Computed values

At the r2SCAN+rVV10 level, MgB₇ [Cmmm] shows a conventional cell volume of 268.8 Å³ and a number of atoms in the cell of 32. At the PBEsol level, ZnGa₂Se₄ [P4̄2m] shows a conventional cell volume (Z = 1) of 163.7 Å³. According to PBEsol, RbIr₃O₆ [C2/m] has a unit cell volume (Z = 2) of 327.1 Å³. At the r²SCAN level, Zr₃Ir₆FeCo₂ [C2/m] (remark: not the ground state; doubtful: it relaxed to a cell whose proportions differ from the given one's by over 8%) shows a volume of the unit cell of 366.2 Å³, a number of formula units Z of 2 and a volume per atom of 15.26 Å³. At the r2SCAN+U level, La₂ZnNiO₆ [P2₁/c] shows a unit-cell volume of 230.2 Å³ and a number of atoms in the cell of 20. At the r2SCAN+D3(BJ)-ATM level, Zn₂GeSiP₄ [I4̄] shows a cell volume V (16 atoms) of 306.9 Å³ and a volume per atom of 19.18 Å³. According to CHGNet 0.3.0 (machine-learned potential), YLuO₃ [Pnma] has a volume of the unit cell of 273.1 Å³, a number of formula units Z of 4 and a volume per atom of 13.65 Å³. At the r2SCAN+rVV10 level, C₁₅H₁₆N₂O₅S [P1̄] shows a conventional cell volume of 751.1 Å³ and a number of formula units Z of 2. According to PBEsol, K [Im-3m] (remark: doubtful) has a unit cell volume of 141.5 Å³, a number of atoms in the cell of 2 and a volume per atom of 70.73 Å³. At the r²SCAN level, Ca₂Hg₉Zn₈ [R3̄m] shows a volume of the unit cell (hexagonal axes, Z = 3) of 1196 Å³. At the PET-MAD-S 1.6 (machine-learned potential) level, TiPtSi₂ [Pmn2₁] shows a cell volume V (8 atoms) of 123.6 Å³ and a volume per atom of 15.45 Å³. According to LDA, PdAsP [Cc] has a unit cell volume of 209.3 Å³, a number of atoms in the cell of 12 and a volume per atom of 17.44 Å³. According to HSE06, SrNiRuGe₂ [F222] has a unit cell volume of 367.5 Å³ and a number of atoms in the cell of 20. According to LDA, SrCaAu₂Sn₂ [P3̄m1] has a conventional cell volume of 144.1 Å³ and a number of formula units Z of 1. According to r²SCAN, Ba₈InAl₂ [Immm] has a volume of the unit cell (Z = 2) of 954.6 Å³. According to PBEsol, MgZr₅N₆ [C2/m] has a unit cell volume of 277.7 Å³ and a number of atoms in the cell of 24. According to r2SCAN+D3(BJ), hcp Ba [P6₃/mmc] has a volume of the unit cell (2 atoms) of 127.2 Å³. At the PBEsol level, Mg₃NbIr₄ [P4/mmm] shows a volume of the unit cell (8 atoms) of 119.0 Å³. According to PET-MAD-S 1.6 (machine-learned potential), InHf₂Ti [P4/mmm] has a unit cell volume of 82.72 Å³ and a number of formula units Z of 1. At the r²SCAN level, Sr6Zn5Ga [Cmmm] shows a unit cell volume (24 atoms) of 703.4 Å³. According to PET-OMAD-S (machine-learned potential), TiRh2Al5 [Cm] has a unit cell volume (Z = 2) of 235.3 Å³. According to r²SCAN, KMgMoF6 [Pmma] has a unit cell volume (18 atoms) of 264.2 Å³. At the r²SCAN level, Ti₂W₂N₅ [P3̄m1] shows a unit cell volume (Z = 1) of 94.05 Å³. At the PBEsol level, Pb₂SSe [R3̄m] shows a unit-cell volume (hexagonal axes, 12 atoms) of 324.2 Å³ and a volume per atom of 27.02 Å³. According to PET-MAD-S 1.6 (machine-learned potential), Ta₂MoGa [P4/mmm] has a volume of the unit cell of 65.92 Å³ and a number of formula units Z of 1. According to GFN1-xTB (tight binding), Cu [Fm3̄m] has a unit cell volume (4 atoms) of 55.90 Å³ and a volume per atom of 13.98 Å³. At the r²SCAN level, Cd₂Ge₇O₁₆ [P4̄b2] shows a cell volume of 593.0 Å³ and a number of formula units Z of 2. According to r2SCAN+rVV10, AlTeI [Pnnm] has a cell volume of 431.5 Å³ and a number of formula units Z of 4. At the r²SCAN level, CoPd₂PtSe₆ [R3̄] shows a unit cell volume (hexagonal axes, 30 atoms) of 584.4 Å³. According to GFN1-xTB (tight binding), InAl4P4As [R3m] has a volume of the conventional unit cell (hexagonal axes) of 671.8 Å³ and a number of formula units Z of 3. According to MACE-MPA-0 (machine-learned potential), RhNiAl₂ [P4/mmm] has a unit cell volume of 51.21 Å³ and a number of formula units Z of 1. According to PET-OMat-S (machine-learned potential), Zn₄SnGeSi₂N₈ [P1] has a unit-cell volume of 186.4 Å³ and a number of atoms in the cell of 16.